First-principles data

* Cs2AmO2F4 in No. 12: DFT-r2SCAN electron effective mass at 2° from the normal to the ab plane 36 m_0